At the DFT (r2SCAN) level, FK2S2V [P-3m1] shows a K 3p electron count per atom (filled states) of 6.0, a K 3p-band center vs. VBM (occupied states) of -14.28 eV, a V 3d electron count per atom (filled states) of 3.4, a V 3d-band center vs. VBM (occupied states) of -1.70 eV, a S 3p electron count per atom (filled states) of 4.9 and a S 3p-band center vs. VBM (occupied states) of -2.92 eV.

In the lab, PrVO3 (P21/c) shows an ordered moment of 1.36 μB (monoclinic P21/b, single crystal, for V, low temperature, neutron diffraction). According to hybrid DFT (HSE06), PrVO3 [P21/c] (remark: 4f moments left out) has a largest absolute integrated magnetization in any V atomic sphere of 1.50 Bohr magnetons.

According to SevenNet-l3i5+D3(BJ) (machine-learned potential), AgBi2FO3 [P21/m] (remark: without LO-TO splitting) has a highest phonon wavenumber at q = 0 (without LO–TO splitting) of 529 cm^-1.

At the hybrid DFT (HSE06) level, weberite-type Cd2O7Sb2 shows a high-frequency dielectric constant of 3.99, an index of refraction of 2.00, a linear birefringence of 0.028, a sub-gap reflectivity R of 0.111 and an electronic polarisability of 16.3 Å³ per formula unit.

According to DFT (r2SCAN), Pb3S2Se4Sn3 [C2] (+1% biaxial strain in the (010) plane) has a theoretical band gap of 0.16 eV.

At the DFT (r2SCAN) level, the (110) surface plane of AlGa4In [C2/m] (11.8 Å film) (remark: doubtful: it includes the strain energy of another functional's geometry) shows a surface energy σ of 0.51 J/m2.

According to r2SCAN with HSE06 band edges, interstitial tantalum in monoclinic O2Zr (remark: further charges may be stable) has an ε(4+/5+) − Ev of 2.25 eV, an Ec − ε(4+/5+) of 2.96 eV, an ε(3+/4+) − Ev of 3.02 eV, an Ec − ε(3+/4+) of 2.19 eV, an ε(2+/3+) − Ev of 3.28 eV and an Ec − ε(2+/3+) of 1.93 eV.

At the DFT (r2SCAN) level, BaCu3 [P-3] (no spin) shows a density ρ of 5.77 g/cm³, a cohesive energy (E_coh) of 3.38 eV atom⁻¹ and a density of states at the Fermi level of 0.584 per eV per atom.

At the r2SCAN+rVV10 with HSE06 band edges level, a substitutional tin impurity at the arsenic site in AsSbSe3 [Pnma] (remark: further charges may be stable) shows an E_ZPL (hole capture, initial charge -1) of 0.69 eV, a reorganization energy for hole capture by the q = -1 defect of 0.19 eV, an average phonon energy ⟨ħω⟩ for hole trapping at a defect of charge -1 of 17 meV, a lower-bound Huang-Rhys factor for capture of a hole by the defect with charge -1 of 11.1, a classical nonradiative hole-trapping barrier (defect charge -1 before capture) of 0.34 eV and a peak emission energy Eem for hole capture at charge -1 (if radiative) of 0.50 eV.

According to LAK, BeZnS2 [P-4m2] has an orientationally averaged effective hole mass (harmonic average) of 0.504 mₑ.

At the DFT (r2SCAN) level, Rb2SrCeO4 [P2/m] shows an elastic modulus c11 of 144 GPa, an elastic modulus c12 of 47.1 GPa, an elastic modulus c13 of 31.8 GPa, an elastic modulus c22 of 151 GPa, an elastic modulus c23 of 34.9 GPa and an elastic modulus c33 of 116 GPa.

According to DFT (r2SCAN), ZrNiAl [P-62m] has a principal component of the electric field gradient at the zirconium site of 3.51 ×10²¹ V/m², an asymmetry parameter of the electric field gradient at Zr of 0.38, a Zr NQCC (absolute value) of 14.9 MHz, a Zr NQR frequency ν_NQR (highest line) of 4.36 MHz, a principal component of the electric field gradient at the aluminum site of 0.79 ×10²¹ V/m² and an asymmetry parameter of the electric field gradient at Al of 0.36.

At the r2SCAN+rVV10 level, MnCPH6Cl3 [P1] shows a convex hull distance ΔE_hull of 0.0 meV/atom, a cohesive energy (E_coh) of 3.39 eV atom⁻¹ and a density ρ of 2.04 g/cm³.

At the r2SCAN+rVV10 with HSE06 band edges level, interstitial Bi in rhombohedral BiI3 [R-3] (remark: further charges may be stable) shows a 0–0 transition energy for electron capture starting from charge state 0 of 1.56 eV, a lattice relaxation energy for electron capture by the 0 charge state of 0.34 eV, an average vibrational quantum for electron capture by a centre of charge 0 of 13 meV, a lower bound on the HR factor for electron capture at charge 0 of 26.1, a classical barrier for nonradiative electron capture in the 0 charge state of 1.09 eV and a vertical emission energy for radiative electron capture by the 0 state of 1.22 eV.

At the r2SCAN+U level, MgMnInO4 [P4122] shows a mean Bader atomic volume of magnesium of 5.5 Å3, a mean Bader atomic volume of manganese of 7.9 Å3, a mean Bader atomic volume of indium of 11.4 Å3 and a mean Bader atomic volume of oxygen of 14.5 Å3.

At the DFT (r2SCAN) level, hcp Fe shows a DOS at EF of 1.04 per eV per atom.

According to DFT (r2SCAN), AgAu4Ge3La2 [P-4m2] has a principal component of the electric field gradient at the lanthanum site of 2.94 ×10²¹ V/m², an asymmetry parameter of the electric field gradient at La of 0.18, a La NQCC (absolute value) of 14.7 MHz, a La NQR frequency ν_NQR (highest line) of 3.13 MHz, a principal component of the electric field gradient at the silver site of 5.49 ×10²¹ V/m² and an asymmetry parameter of the electric field gradient at Ag of 0.00.

According to DFT (r2SCAN), CuIr3Rh2 [C2/c] has an ε2^inter(3 eV) of 17 and an ε2^inter(5 eV) of 5.5.

At the r2SCAN with HSE06 band edges level, Li vacancy in ferroelectric LiTaO3 [R3c] (remark: further charges may be stable) shows a luminescence band width at room temperature for capture of an electron by the defect with charge 0 of 0.74 eV.

At the DFT (r2SCAN) level, Sc4AlN2S [P-6m2] shows a principal component of the electric field gradient at the aluminum site of -5.50 ×10²¹ V/m², an asymmetry parameter of the electric field gradient at Al of 0.00, an Al NQCC (absolute value) of 19.5 MHz, an Al NQR frequency ν_NQR (highest line) of 5.85 MHz, a principal component of the electric field gradient at the nitrogen site of 0.23 ×10²¹ V/m² and an asymmetry parameter of the electric field gradient at N of 0.00.

At the DFT (r2SCAN) level, CuOSeY [P4/nmm] shows an average static dielectric constant of 18.8, a mean energy ⟨ħω⟩ of the polar phonon modes of 36 meV and a mean phonon energy of 26 meV.

At the DFT (r2SCAN) level, O6Pa2Th [P-3m1] shows a plasma frequency ωp of 1.46 eV, an rms band velocity at the Fermi level of 2.02 ×10⁵ m/s, a ρ0λ product of 51.1 ×10⁻¹⁶ Ω m², a minimum plasma frequency of 0.38 eV, a maximum Drude plasma frequency of 1.76 eV and a product of resistivity and electron mean free path along the most favourable axis of 34.8 ×10⁻¹⁶ Ω m².

At the DFT-LDA level, a 2D slab of Cl3INV [P-1] (1 layer) shows an E_vac − E_CBM of 5.63 eV.

At the DFT (r2SCAN) level, Cs4KHg3F12 [Im-3m] shows a Hg-5d N(EF) per eV per Hg atom of 0.68 and a F-2p N(EF) per eV per F atom of 0.32.